Calculated properties

formula  symmetry  case  functional  result
AlGaSc2N4  P4/mmm  +2.4% biaxial strain in the (001) plane, other dimensions held  HSE06 hybrid DFT  mean distance to the nearest neighbour 2.148 Å; shortest distance from N to its first shell of neighbours 2.104 Å; longest distance from N to its first shell of neighbours 2.250 Å
ZrHf3N3  R3m  (11-20) facet, 8.0 Å film  r2SCAN meta-GGA  mean distance to the nearest neighbour 2.135 Å; distance between the film's outermost nuclei 6.418 Å; shortest distance between two atoms 2.021 Å